Simulation summary

Compound & Space group & Theory & Result \\
\hline
Pd2Mg5La & Immm & DFT (r2SCAN) & volume of the unit cell (Z = 2) 353.3 Å³ \\
alpha-tantalum oxyphosphate & - & r²SCAN+rVV10 & volume of the unit cell 162.8 Å³; number of formula units Z 2 \\
niobium monocarbide & P-62m & TM & unit-cell volume (Z = 3) 72.12 Å³ \\
PtZrSi & F-43m & PET-OMat-S (machine-learned potential) & unit-cell volume 229.8 Å³; number of atoms in the cell 12; volume per atom 19.15 Å³ \\
FeNaP & P4/nmm & DFT (PBEsol) & volume of the conventional unit cell (Z = 2) 94.82 Å³ \\
CrZrSi & P4/nmm & DFT (PBE) & unit cell volume (Z = 2) 96.24 Å³ \\
AgKAsCl6 & C2 & hybrid DFT (HSE06) & volume of the unit cell (18 atoms) 550.3 Å³ \\
corundum-type lutetium sulfide & - & PBE0 & volume of the conventional unit cell (hexagonal axes) 717.9 Å³; number of atoms in the cell 30 \\
Ba4RhAu & P4/mmm & PET-OMat-S (machine-learned potential) & unit-cell volume 242.3 Å³; number of atoms in the cell 6 \\
zinc-blende boron phosphide & - & PET-OMat-S (machine-learned potential) & unit cell volume (8 atoms) 93.90 Å³; volume per atom 11.74 Å³ \\
NiIrRu2 & P3m1 & PET-OMat-S (machine-learned potential) & unit cell volume 53.46 Å³; number of formula units Z 1 \\
Hf3ZrTa4N4 & I4mm & r²SCAN+SOC & unit cell volume 340.1 Å³; number of atoms in the cell 24 \\
silver selenide & Fm-3m & DFT (r2SCAN) & unit-cell volume (12 atoms) 261.1 Å³ \\
InRu2Hf & Immm & DFT (PBEsol) & unit-cell volume (8 atoms) 130.2 Å³; volume per atom 16.27 Å³ \\
ordered Ta0.5Nb0.5W2 & P-3m1 & DFT (r2SCAN) & unit-cell volume (6 atoms) 98.76 Å³ \\
AlBNAs & P3m1 & DFT (PBE) & cell volume (Z = 1) 50.37 Å³ \\
Co2Pd2Fe3 & I4mm & DFT (PBEsol) & unit cell volume 170.9 Å³; number of atoms in the cell 14 \\
MoW3Se8 & Pm & PBE+D3(BJ) & cell volume V 243.3 Å³; number of formula units Z 1; volume per atom 20.28 Å³ \\
SbVSe4 & P2/m & PBE+D3(BJ) & unit-cell volume 134.9 Å³; number of atoms in the cell 6; volume per atom 22.48 Å³ \\
AuRh2Mg3 & Cmmm & PET-OMat-S (machine-learned potential) & unit cell volume (12 atoms) 190.8 Å³; volume per atom 15.90 Å³ \\
B2 PdCa & - & DFT (PBE) & volume of the conventional unit cell 44.26 Å³; number of atoms in the cell 2 \\
LuLiTe2 & R-3m & PET-OMAD-S+D3(BJ) (machine-learned potential) & cell volume (hexagonal axes, Z = 3) 298.4 Å³ \\
NiBaPoO6 & P312 & r²SCAN+rVV10 & unit-cell volume (Z = 1) 134.5 Å³ \\
BeB2O4 & P2/c & r²SCAN+rVV10 & cell volume 148.5 Å³; number of formula units Z 2 \\
Al4Ga2N3As3 & P3m1 & DFT (PBEsol) & volume of the conventional unit cell (Z = 1) 194.2 Å³; volume per atom 16.18 Å³ \\
MoNb2Ge & P42/mmc & DFT (r2SCAN) & conventional cell volume 130.2 Å³; number of atoms in the cell 8 \\
silica & I-42d & DFT (r2SCAN) & unit cell volume (Z = 12) 399.6 Å³ \\
Zn5Mg & P-62m & AM05 & unit cell volume (Z = 1) 91.99 Å³ \\
SnTiS4 & I-4 & PET-MAD-S 1.6+D3(BJ) (machine-learned potential) & unit cell volume 308.0 Å³; number of formula units Z 2 \\
RhPdKF6 & Pmmm & hybrid DFT (HSE06) & unit cell volume (9 atoms) 142.5 Å³ \\
calcium metagermanate & R-3 & DFT (r2SCAN) & volume of the conventional unit cell (hexagonal axes) 347.4 Å³; number of atoms in the cell 30 \\
CdPdSm & P-62m & DFT (r2SCAN) & cell volume V 200.8 Å³; number of atoms in the cell 9 \\